* Y3Au2/Si (110): r²SCAN interface energy -0.47 J/m²
* corundum (aluminium oxide), O vacancy, at the chemical potential limit most favorable to the defect: r²SCAN with HSE06 band edges formation energy with Fermi level at valence band top (charge +2) -5.72 eV, formation energy with Fermi level at valence band top (charge +1) -2.24 eV, formation energy with Fermi level at valence band top (charge 0) 1.95 eV, formation energy with Fermi level at valence band top (charge -1) 9.96 eV, formation energy with Fermi level at valence band top (charge -2) 18.08 eV, formation energy with Fermi level at valence band top (charge -3) 26.46 eV
* sodium metathioborate in R-3c, No. 167, substitutional Be on the B site: r²SCAN with HSE06 band edges emission width at 300 K (electron capture at charge 0) 0.48 eV
* CsTlSn2S3 in C2, No. 5: r²SCAN+rVV10 volume 31 Å³/atom
* betaII-lithium iron silicate: r²SCAN+U hole mass (along b) 11 m_e
* Cs2AuBi in Cmcm, No. 63: HSE06 computed band gap 1.3 eV
* C4H2N5NaO in P2_1/c, No. 14: r²SCAN+rVV10 nearest neighbours (O–H) 0.98 Å, nearest neighbours (C–N) 1.16 Å, nearest neighbours (N–N) 1.32 Å, nearest neighbours (Na–O) 2.31 Å
* Bi6TeO12 in R-3, No. 148: HSE06 computed least direct gap 3.79 eV, computed band gap with spin-orbit coupling 3.34 eV, computed least direct gap with spin-orbit coupling 3.61 eV
* K6TcP4 in P6_3mc, No. 186: r²SCAN+rVV10 field gradient Vzz (Tc) -0.52 ×10²¹ V/m², field gradient's asymmetry (Tc) 0.00, quadrupole coupling size (Tc) 1.64 MHz, highest NQR line (Tc) 0.273 MHz
* CrVMo2O6 in R3, No. 146: r²SCAN+U electrons per atom (filled shells, Cr 3d) 4.1, band centre from the valence band top (filled shells, Cr 3d) -3.04 eV, electrons per atom (filled shells, V 3d) 3.1, band centre from the valence band top (filled shells, V 3d) -2.22 eV, electrons per atom (filled shells, Mo 4d) 4.1, band centre from the valence band top (filled shells, Mo 4d) -3.02 eV
* Ni3Cu3Al2 in Pmmm, No. 47: r²SCAN reflectance (450 nm) 53 %, reflectance (550 nm) 55 %, reflectance (633 nm) 61 %, reflectance (650 nm) 63 %
* LaIrP in I4_1md, No. 109: r²SCAN elastic constant (C11) 183 GPa, elastic constant (C12) 103 GPa, elastic constant (C13) 113 GPa, elastic constant (C33) 231 GPa, elastic constant (C44) 43.3 GPa, elastic constant (C66) 53.5 GPa
* VCo4Pt in P6/mmm, No. 191: r²SCAN plasma frequency 4.99 eV, rms Fermi velocity 3.84 ×10⁵ m/s, resistivity times mean free path 9.15 ×10⁻¹⁶ Ω m², lowest plasma frequency 4.31 eV, highest plasma frequency 5.30 eV, resistivity times mean free path along best axis 8.25 ×10⁻¹⁶ Ω m²
* TaMo3B2C2 in Amm2, No. 38: r²SCAN density 10.14 g/cm³, energy above competing phases 34 meV/atom, cohesive energy 7.00 eV/atom, states at Fermi level 0.25 per eV per atom
* AcGaAlH in P3m1, No. 156: r²SCAN energy above hull 0.0 meV/atom, cohesive energy 3.71 eV/atom, density 6.77 g/cm³, formation energy with spin-orbit coupling -0.633 eV/atom
* Nb2MoO6 in P2/c, No. 13: r²SCAN+U vibrational free energy (50 K) 68 meV/atom, vibrational free energy (100 K) 67 meV/atom, vibrational free energy (200 K) 59 meV/atom, vibrational free energy (298 K) 45 meV/atom, vibrational free energy (600 K) -37 meV/atom, vibrational free energy (1000 K) -199 meV/atom
* CuAu-ordered Ga2AsP in P-4m2, electrons: r²SCAN+SOC highest power factor over relaxation time (with a coefficient of at least 100 microvolt per K, 300 K) 20 ×10¹⁰ W/(m K² s), highest power factor over relaxation time (with a coefficient of at least 100 microvolt per K, 600 K) 68 ×10¹⁰ W/(m K² s)
* Co4PdNi in P-6m2: PBEsol density of states within about 0.2 eV of the Fermi level 0.796 states/eV per atom, spin polarisation near the Fermi level -59.04 %, shear modulus (Hill average) 108.6 GPa, Young's modulus (Hill average) 281.5 GPa, elastic constant C11 397.6 GPa, elastic constant C12 162.8 GPa
* Na2Pb3ThS6 in C2/m, No. 12: r²SCAN r2SCAN gap without the coupling 2.42 eV
* UReB3 in P6_3/mmc, No. 194: r²SCAN permittivity at 633 nm (ε1) 7.7, permittivity at 633 nm (ε2) 24
* tungsten(VI) oxytetrabromide in I4, No. 79, substitutional S on the Br site, host decomposition products as atomic reservoirs: r²SCAN+rVV10 with HSE06 band edges (remark: further charges may be stable) formation energy with Fermi level in mid gap 1.69 eV
* InGa2Se3 in C2/m, No. 12: PBEsol+D3 (remark: doubtful: it includes the strain energy of another functional's geometry) energy of formation -0.5 eV/atom
* Ti5MoBi2 in I4/mmm, No. 139, molybdenum–titanium anti-site defect pair, charge: 0: r²SCAN energy to exchange two nearby atoms -0.14 eV
* HfCoGa5 in P4/mmm, No. 123: PBEsol density of states within about 0.2 eV of the Fermi level 0.356 states/eV per atom
* A-type lanthanum(III) oxide, complex formed by substitutional Si on the La site and substitutional Zr on the La site: r²SCAN (remark: the host may rearrange around Si_La–Zr_La(-2)) binding energy (positive if they attract) (Si_La(-1) + Zr_La(-1) → Si_La–Zr_La(-2)) 0.71 eV
* Y5PAs4 in Immm, No. 71: HSE06 computed band gap 0.0 eV
* Sc0.2In1.8Ge2O7 in C2/m, No. 12, randomly mixed alloy: r²SCAN energy of formation -1.9 eV/atom
* TiCo4Pt in F-43m, No. 216: r²SCAN states at the Fermi level per eV per atom of its element (Ti 3d) 1.05, states at the Fermi level per eV per atom of its element (Co 3d) 1.10, states at the Fermi level per eV per atom of its element (Pt 5d) 0.57
* B3N2P in I-4m2, No. 119, uniaxial [100] strain of +4.5%, laterally clamped: PBEsol lowest optical phonon at the zone centre (negative if imaginary) 336.5 cm⁻¹
* C14H15BrClN3O3 in P-1, No. 2: r²SCAN+rVV10 energy above hull 312 meV/atom, cohesive energy 4.74 eV/atom, density 1.77 g/cm³
* ScAuGa in Pnma, No. 62: r²SCAN unscreened plasma energy of free electrons 4.18 eV, least unscreened plasma energy over polarisations 3.86 eV, lowest plasmon 13.54 eV, sunlight absorbed by an opaque piece 47 %, daylight through a 10 nm film 29 %, width of hyperbolic range 0.00 eV
* spinel Yb2MnS4, neutral Yb-on-Mn antisite, supercell size: 28 atoms: PBEsol+SOC (remark: doubtful; 4f moments left out) density of states within about 0.4 eV of the Fermi level 0.251 states/eV per atom, net spin moment of the cell 14.36 μB, largest spin moment on one atom 3.994 μB, largest orbital moment on one atom, in size 0.009 μB